Calculated properties

NbSiTi2 (space group #63) by DFT-r2SCAN -> unit cell volume (Z = 4) 261.1 Å³
strontium trisulfide (SrS3) (space group #41) by WC -> cell volume V 383.5 Å³, number of atoms in the cell 16